DFT results

orthoferrite TmFeO$_3$ was studied in r2SCAN+U, where its rms displacement at 298 K (Tm, a) equals 0.059 Å, its rms displacement at 298 K (Tm, b) equals 0.075 Å, its rms displacement at 298 K (Tm, c) equals 0.068 Å, its rms displacement at 298 K (Fe, a) equals 0.062 Å, its rms displacement at 298 K (Fe, b) equals 0.062 Å and its rms displacement at 298 K (Fe, c) equals 0.063 Å. Within r2SCAN+rVV10, hexagonal Gd$_6$NiTe$_2$ (#189) is found to have a rms displacement at 298 K (Gd, c) of 0.101 Å, a rms displacement at 298 K (Gd, perpendicular to c) of 0.093 Å, a rms displacement at 298 K (Ni, c) of 0.105 Å, a rms displacement at 298 K (Ni, perpendicular to c) of 0.135 Å, a rms displacement at 298 K (Te, c) of 0.090 Å and a rms displacement at 298 K (Te, perpendicular to c) of 0.091 Å. rhombohedral cesium chlorate (#160) was studied in r²SCAN, where its rms displacement at 298 K (Cs, c) equals 0.170 Å, its rms displacement at 298 K (Cs, perpendicular to c) equals 0.150 Å, its rms displacement at 298 K (Cl, c) equals 0.142 Å, its rms displacement at 298 K (Cl, perpendicular to c) equals 0.145 Å, its rms displacement at 298 K (O, c) equals 0.200 Å and its rms displacement at 298 K (O, perpendicular to c) equals 0.167 Å. monoclinic AlPO$_4$·2H$_2$O (#14) was studied in r²SCAN, where its rms displacement at 298 K (Al, a) equals 0.067 Å, its rms displacement at 298 K (Al, b) equals 0.070 Å, its rms displacement at 298 K (Al, c) equals 0.076 Å, its rms displacement at 298 K (H, a) equals 0.143 Å, its rms displacement at 298 K (H, b) equals 0.177 Å and its rms displacement at 298 K (H, c) equals 0.168 Å.